First-principles data

| Compound | Symmetry | Theory | Bandgap pressure coefficient αP [meV/GPa] | Calculated hydrostatic deformation potential of the gap (dE_g/dlnV) [eV] | Calculated hydrostatic deformation potential of the lowest direct gap (dE/d ln V) [eV] | log-log slope of magnetic moment versus volume | Bulk modulus [GPa] |
|---|---|---|---|---|---|---|---|
| Ca3IrO6 | P21/c | r2SCAN meta-GGA | -8.3 | 1.07 | 1.05 | 0.10 | 129 |